DFT results

At the r2SCAN, harmonic level, MgCo2Be8Si (P-4m2) shows a ratio of the lowest phonon gap's upper edge to its lower (1 if there is no gap) by r2SCAN of 1, a zero-point energy by r2SCAN of 85.4 meV per atom and a vibrational entropy at 298 K by r2SCAN of 152 J/(mol K).
According to DFT (r2SCAN), Nb3V4Sn2 (P-3m1) has an energy above hull of 29 meV/atom, a cohesive energy of 5.08 eV/atom, a states at Fermi level of 0.43 per eV per atom, an unenhanced Sommerfeld coefficient of 9.18 mJ/(mol K²), a density of 7.87 g/cm³ and a formation energy with spin-orbit coupling of -0.139 eV/atom.
According to PET-MAD, harmonic, at constant volume, on a structure that the potential relaxed and DFT didn't, trigonal Y₂Mg₄C₃Se (P3̄m1, No. 164) (at: M) has a harmonic heat capacity at 298 K by a learned potential of 206 J/(mol K).
According to PBEsol+DMFT, the monoclinic Y₂Fe₂CSn₂(010) surface (C2/m, No. 12) (t_film = 4.1 Å) has an electronic heat capacity coefficient γ of 21.728 mJ/(mol K²).
At the DFT (r2SCAN) level, tetragonal Sc₄Co₃Ga₁₆ (P4/mmm, No. 123) shows an energy above hull of 3 meV/atom, a cohesive energy of 3.76 eV/atom, a states at Fermi level of 0.17 per eV per atom, an unenhanced Sommerfeld coefficient of 9.4 mJ/(mol K²) and a density of 6.68 g/cm³.
At the DFT (r2SCAN) level, orthorhombic CaAgGe (Pnma, No. 62) shows an energy above hull of 0.0 meV/atom, a cohesive energy of 3.48 eV/atom, a states at Fermi level of 0.29 per eV per atom, an unenhanced Sommerfeld coefficient of 2.01 mJ/(mol K²) and a density of 5.70 g/cm³.
At the r2SCAN+U+rVV10 level, rhombohedral NiCo₃O₈ (R3̄m, No. 166) shows a vibrational entropy (50 K) of 7 J/(mol K), a vibrational entropy (100 K) of 26 J/(mol K), a vibrational entropy (200 K) of 85 J/(mol K), a vibrational entropy (298 K) of 152 J/(mol K), a vibrational entropy (600 K) of 318 J/(mol K) and a vibrational entropy (1000 K) of 461 J/(mol K).
At the DFT (r2SCAN) level, perovskite LaInO₃ shows a vibrational entropy (50 K) of 9.5 J/(mol K), a vibrational entropy (100 K) of 34.0 J/(mol K), a vibrational entropy (200 K) of 82.0 J/(mol K), a vibrational entropy (298 K) of 120.5 J/(mol K), a vibrational entropy (600 K) of 199.5 J/(mol K) and a vibrational entropy (1000 K) of 261.0 J/(mol K).
According to DFT (r2SCAN), tetragonal DyRh₄B₄ (P4₂/nmc, No. 137) has a vibrational entropy (50 K) of 18.9 J/(mol K), a vibrational entropy (100 K) of 67.5 J/(mol K), a vibrational entropy (200 K) of 154.8 J/(mol K), a vibrational entropy (298 K) of 223.2 J/(mol K), a vibrational entropy (600 K) of 363.6 J/(mol K) and a vibrational entropy (1000 K) of 474.3 J/(mol K).
According to r2SCAN+rVV10, amorphous Si₀.₂₈Sr₀.₂₆Al₀.₂₃Zr₀.₂₃O₀.₇₅N₀.₅₉ (remark: a learned potential made the glass) has a vibrational entropy at 300 K of 2.10 k_B per atom and a zero-point energy of 81.4 meV/atom.
According to r2SCAN+rVV10, rhombohedral BiInSe₂ (R3m, No. 160) has a vibrational entropy (50 K) of 42.4 J/(mol K), a vibrational entropy (100 K) of 94.4 J/(mol K), a vibrational entropy (200 K) of 158.0 J/(mol K), a vibrational entropy (298 K) of 196.8 J/(mol K), a vibrational entropy (600 K) of 266.0 J/(mol K) and a vibrational entropy (1000 K) of 316.8 J/(mol K).
According to DFT (r2SCAN), triclinic CuScW₂O₈ (P1̄, No. 2) has an isochoric heat capacity (50 K) of 43 J/(mol K), an isochoric heat capacity (100 K) of 100 J/(mol K), an isochoric heat capacity (200 K) of 180 J/(mol K), an isochoric heat capacity (298 K) of 223 J/(mol K), an isochoric heat capacity (600 K) of 274 J/(mol K) and an isochoric heat capacity (1000 K) of 289 J/(mol K).
At the DFT (r2SCAN) level, BaNi2In (R-3m) shows an energy above hull of 101 meV/atom, a cohesive energy of 3.62 eV/atom, a states at Fermi level of 0.59 per eV per atom, an unenhanced Sommerfeld coefficient of 5.60 mJ/(mol K²) and a density of 6.58 g/cm³.
At the DFT (r2SCAN) level, Sc3Cu3GeSi2 (P-62m) shows an energy above hull of 11 meV/atom, a cohesive energy of 4.80 eV/atom, a states at Fermi level of 0.17 per eV per atom, an unenhanced Sommerfeld coefficient of 3.51 mJ/(mol K²) and a density of 5.34 g/cm³.
According to DFT (r2SCAN), monoclinic Zr₂V₄Ga₃C₃ (C2/c, No. 15) has an energy above hull of 0.0 meV/atom, a cohesive energy of 5.84 eV/atom, a states at Fermi level of 0.46 per eV per atom, an unenhanced Sommerfeld coefficient of 13.0 mJ/(mol K²) and a density of 6.73 g/cm³.
According to DFT (r2SCAN), tetragonal ScHfCo₂ (P4/mmm, No. 123) has an energy above hull of 0.0 meV/atom, a cohesive energy of 5.35 eV/atom, a states at Fermi level of 0.35 per eV per atom, an unenhanced Sommerfeld coefficient of 3.32 mJ/(mol K²), a density of 9.02 g/cm³ and a formation energy with spin-orbit coupling of -0.392 eV/atom.
According to r2SCAN+U, rhombohedral Ba₄Mn₃ScO₁₂ (R3̄m, No. 166) has an isochoric heat capacity (50 K) of 76 J/(mol K), an isochoric heat capacity (100 K) of 182 J/(mol K), an isochoric heat capacity (200 K) of 328 J/(mol K), an isochoric heat capacity (298 K) of 402 J/(mol K), an isochoric heat capacity (600 K) of 470 J/(mol K) and an isochoric heat capacity (1000 K) of 488 J/(mol K).
According to DFT (r2SCAN), tetragonal Ag₂ScGaS₄ (I4̄, No. 82) has a vibrational entropy (50 K) of 53.6 J/(mol K), a vibrational entropy (100 K) of 116.0 J/(mol K), a vibrational entropy (200 K) of 213.6 J/(mol K), a vibrational entropy (298 K) of 283.2 J/(mol K), a vibrational entropy (600 K) of 416.0 J/(mol K) and a vibrational entropy (1000 K) of 516.8 J/(mol K).
At the DFT (r2SCAN) level, orthorhombic CaB₄S₇ (Pmn2₁, No. 31) shows an isochoric heat capacity (50 K) of 31 J/(mol K), an isochoric heat capacity (100 K) of 88 J/(mol K), an isochoric heat capacity (200 K) of 170 J/(mol K), an isochoric heat capacity (298 K) of 220 J/(mol K), an isochoric heat capacity (600 K) of 274 J/(mol K) and an isochoric heat capacity (1000 K) of 289 J/(mol K).
According to r2SCAN+U+rVV10, Cu2HgI5 (P1) has an energy above hull of 85 meV/atom, a states at Fermi level of 0.26 per eV per atom, an unenhanced Sommerfeld coefficient of 4.88 mJ/(mol K²), a density of 5.85 g/cm³ and a formation energy with spin-orbit coupling of -0.234 eV/atom.
At the r2SCAN+U level, MgMnV(PO4)2F2 (P-1) shows a vibrational entropy (50 K) of 14 J/(mol K), a vibrational entropy (100 K) of 56 J/(mol K), a vibrational entropy (200 K) of 158 J/(mol K), a vibrational entropy (298 K) of 248 J/(mol K), a vibrational entropy (600 K) of 454 J/(mol K) and a vibrational entropy (1000 K) of 632 J/(mol K).
At the DFT (r2SCAN) level, tetragonal YRhPdGe₂ (I4̄m2, No. 119) shows an energy above hull of 39 meV/atom, a cohesive energy of 5.14 eV/atom, a states at Fermi level of 0.56 per eV per atom, an unenhanced Sommerfeld coefficient of 6.65 mJ/(mol K²) and a density of 8.32 g/cm³.
At the r2SCAN+U+rVV10 level, NiCo5O12 (P-1) shows an isochoric heat capacity (50 K) of 22 J/(mol K), an isochoric heat capacity (100 K) of 72 J/(mol K), an isochoric heat capacity (200 K) of 203 J/(mol K), an isochoric heat capacity (298 K) of 297 J/(mol K), an isochoric heat capacity (600 K) of 401 J/(mol K) and an isochoric heat capacity (1000 K) of 430 J/(mol K).
At the PBEsol+DMFT level, tetragonal FeGa₄In (I4/mcm, No. 140) shows an electronic heat capacity coefficient γ of 22.170 mJ/(mol K²).